Calculated properties

| compound | symmetry | system | method | remark | V/N [Å³/atom] |
|---|---|---|---|---|---|
| Hf2Co3Zn | R-3m | - | r2SCAN | - | 14.3 |
| Co4AgRu5 | No. 123 | -2% uniaxial strain along [100] | r2SCAN | doubtful | 12.7 |
| CaRh2GaSi | No. 107 | at 10 GPa | PBEsol | - | 15.9 |
| Ba2Ag4O3 | No. 63 | - | r2SCAN | - | 20.0 |
| Sr3Au4Al4 | I-43m | - | r2SCAN | - | 23.4 |
| Zn3Hf2O7 | No. 36 | - | HSE06 | - | 11.4 |
| VMo5 | Cmmm | - | r2SCAN | - | 15.2 |
| C18H16ClN3O2 | No. 2 | - | r²SCAN+rVV10 | - | 9.8 |
| ZrW24Mo7 | No. 225 | - | r2SCAN | - | 16.0 |
| Mg3GeTe4 | No. 121 | - | r²SCAN+rVV10 | - | 34.4 |
| Ca2Pd5Zn2In | P4/mbm | - | r2SCAN | - | 17.8 |
| ScAu2Al | P63/mmc | - | r2SCAN | - | 18.3 |